Simulation summary

| crystal | space group | method | result |
|---|---|---|---|
| Li7TaO6 | R3 | DFT (LDA) | cell volume V (hexagonal axes) 369.9 Å³; number of formula units Z 3 |
| CuMg₃₀MnO₃₂ | P4/mmm, tetragonal | r2SCAN+U | cell volume V (Z = 1) 598.4 Å³ |